DFT results

Calculations on Ga3Ni4Sc4Si (P2/m) with r2SCAN+rVV10 (remark: doubtful: it includes the strain energy of another functional's geometry) yield an energy of mixing from ScNiGa and ScNiSi in the Imma structure of 0.526 meV/atom.